## C7H6BrN3O4S2 in P1
SevenNet-l3i5+D3(BJ) (machine-learned potential) results
unit cell volume: 261.3 Å³
number of atoms in the cell: 23

## Mn7As3 in Cmcm
r2SCAN+rVV10 results
conventional cell volume: 596.4 Å³
number of atoms in the cell: 40
volume per atom: 14.91 Å³

## rubidium in I41/amd
r2SCAN+D4 results
unit cell volume: 384.7 Å³
number of atoms in the cell: 4

## Hg2MnPt3Se6 in P-3m1
DFT-r2SCAN results
cell volume V (12 atoms): 256.6 Å³

## B1 lead sulfide
r2SCAN+SOC results
unit cell volume: 210.7 Å³
number of atoms in the cell: 8

## InGa2AlN2P2 in Pm
DFT-PBEsol results
volume of the conventional unit cell: 130.2 Å³
number of formula units Z: 1

## ZrCoPtZn in F-43m
DFT-r2SCAN results
unit cell volume: 246.6 Å³
number of atoms in the cell: 16

## C8H8O2Te2 in P-1
HSE06+D3 results
unit-cell volume (Z = 1): 247.7 Å³

## In2AlP2Sb in P3m1
DFT-HSE06 results
volume of the conventional unit cell (6 atoms): 160.3 Å³
volume per atom: 26.71 Å³

## BeTe in P42/mnm
SevenNet-0 (machine-learned potential) results
unit cell volume: 190.7 Å³
number of formula units Z: 4
volume per atom: 23.84 Å³

## LiBaBO3 in P21/c
DFT-r2SCAN results
conventional cell volume (Z = 4): 302.4 Å³

## Ba3Mg in P4/mmm
DFT-r2SCAN results
conventional cell volume (Z = 1): 221.2 Å³

## TaNb2C3 in Immm
PET-OMAD-S (machine-learned potential) results
cell volume: 132.1 Å³
number of atoms in the cell: 12

## A-type Y2O3 in P-3m1
DFT-HSE06 results
volume of the unit cell: 67.25 Å³
number of atoms in the cell: 5

## orthorhombic praseodymium scandate
vdW-DF-cx results
volume of the conventional unit cell: 259.6 Å³
number of formula units Z: 4
volume per atom: 12.98 Å³

## Pd8Zn3P2 in Cmmm
DFT-PBEsol results
unit cell volume (Z = 2): 388.5 Å³

## B1 indium monoselenide
DFT-r2SCAN results
volume of the unit cell (8 atoms): 201.1 Å³

## V2SSe3 in Pmm2
rVV10 results
unit-cell volume: 243.1 Å³
number of formula units Z: 2

## Mn40Fe15P in P1
DFT-r2SCAN results
conventional cell volume: 754.3 Å³
number of atoms in the cell: 56

## ordered Cd0.8Hg0.2S in R3m
DFT-PBEsol results
unit cell volume (hexagonal axes, 30 atoms): 744.8 Å³
volume per atom: 24.83 Å³

## TiTaCu6 in Pmm2
DFT-r2SCAN results
conventional cell volume: 102.9 Å³
number of formula units Z: 1

## SnSi5N8 in Pm
PET-MAD-S 1.6 (machine-learned potential) results
cell volume: 158.2 Å³
number of formula units Z: 1

## KCaSbO4 in Pbcn
DFT-r2SCAN results
unit cell volume (28 atoms): 413.6 Å³

## NbFeNi4 in F-43m
DFT-r2SCAN results
unit cell volume: 286.3 Å³
number of formula units Z: 4